Within r2SCAN, NiPt5Cu4 in P4/mmm is found to have a magnetic moment per formula unit of 1.83 μB.
rhombohedral IrFe8Nb3 in R3m was studied in r2SCAN, where its magnetic moment per formula unit equals 18.03 μB.
Within r2SCAN, orthorhombic SnMn3Sc8N2 in Amm2 (remark: another spin order may be lower) is found to have a magnetic moment per formula unit of 8.28 μB.
Within r2SCAN, Sc15Ru20In4Ga in P1 is found to have a magnetic moment per formula unit of 0.00 μB.
Within LDA, rhombohedral SnMn3C in R-3m is found to have a magnetic moment per formula unit of 0.00 μB.
cubic Mn4LaP12 in Im-3 was studied in r2SCAN, where its magnetic moment per formula unit equals 4.99 μB.
monoclinic Ag3SeBr in P2_1/m was studied in r2SCAN+rVV10, where its magnetic moment per formula unit equals 0.00 μB.
GdCo2 in F-43m was studied in LDA, where its magnetic moment per formula unit equals 0.01 μB.
Within r2SCAN, rhombohedral Mn2SbBi in R-3m (remark: another spin order may be lower) is found to have a magnetic moment per formula unit of 8.11 μB.
orthorhombic NiCN2 in Pnnm was studied in r2SCAN, where its magnetic moment per formula unit equals 0.00 μB.
Within r2SCAN, NaBi2TaO6 in Pa-3 is found to have a magnetic moment per formula unit of 0.00 μB.
Within r2SCAN, monoclinic W2LuNaO8 in P2 is found to have a magnetic moment per formula unit of 0.00 μB.
Within r2SCAN+U, tetragonal CoBeF4 in I-4 (remark: the magnetic order is undecided) is found to have a magnetic moment per formula unit of 3.0 μB.
Within r2SCAN, spinel Mn2CoO4 is found to have a magnetic moment per formula unit of 5.00 μB.
Within PBE, Rb2CuMnCl6 in I4/mmm is found to have a magnetic moment per formula unit of 4.0 μB.
Within HSE06, NaTl7S8O24F8 in Cm is found to have a magnetic moment per formula unit of 0.00 μB.
CrZr3S8 in R-3m was studied in r2SCAN+rVV10 (remark: the magnetic order is undecided), where its magnetic moment per formula unit equals 2.46 μB.
tetragonal Ir4CeB4 in P4_2/n was studied in r2SCAN, where its magnetic moment per formula unit equals 0.00 μB.
Within r2SCAN+rVV10, monoclinic Bi3SbS6 in Cm is found to have a magnetic moment per formula unit of 0.00 μB.
Within r2SCAN, monoclinic Pd5NiTi6 in C2/m is found to have a magnetic moment per formula unit of 0.00 μB.
Within r2SCAN, orthorhombic CdCsSbTe2S in Cmc2_1 is found to have a magnetic moment per formula unit of 0.00 μB.
tetragonal Fr2GeRnF6 in I4/mmm was studied in r2SCAN+rVV10, where its magnetic moment per formula unit equals 0.00 μB.
LiNpF5 in C2/c was studied in r2SCAN, where its magnetic moment per formula unit equals 0.00 μB.
Within r2SCAN, Fe3PdPt12 in P4/mmm is found to have a magnetic moment per formula unit of 15.01 μB.